DFT results

When GaAl2P3 (No. 156) is calculated with PET-OMAD-S (machine-learned potential), the absolute entropy at 298.15 K is 141.18 J/(mol K).
When BaClI (P4/nmm) is calculated with PET-OMAD-S (machine-learned potential), the absolute entropy at 298.15 K is 144.69 J/(mol K).
When InGa2N3 (No. 156) is calculated with PET-OMAD-S (machine-learned potential), the absolute entropy at 298.15 K is 115.50 J/(mol K).
We ran PET-OMAD-S (machine-learned potential) on NaInSe2 (No. 166) and found that its absolute entropy at 298.15 K is 161.04 J/(mol K).
In the lab, AlN (P63mc) shows a standard entropy of 20.17 J/(mol K) (298.15 K). We ran PBEsol on AlN (aluminum nitride) and found that its absolute entropy at 298.15 K is 20.88 J/(mol K).
In the lab, Ru (P63/mmc) shows a standard entropy of 28.53 J/(mol K) (hcp, 298 K). We ran PBEsol on Ru (ruthenium) and found that its absolute entropy at 298.15 K is 27.45 J/(mol K).
When 2H-silver gallium oxide (AgGaO2) is calculated with PET-OMAD-S (machine-learned potential), the absolute entropy at 298.15 K is 91.80 J/(mol K).
Experimentally, BAs (F-43m) has a standard entropy of 31.5 J/(mol K) (298 K). When wurtzite BAs (P63mc) is calculated with PET-OMAD-S (machine-learned potential), the absolute entropy at 298.15 K is 33.52 J/(mol K).
When BaAuSb (No. 194) is calculated with PET-OMAD-S (machine-learned potential), the absolute entropy at 298.15 K is 150.03 J/(mol K).